With r²SCAN, we obtain for the potassium copper titanium selenide KCuTiSe3 (Cmcm, No. 63) a cell volume (Z = 4) of 547.4 Å³.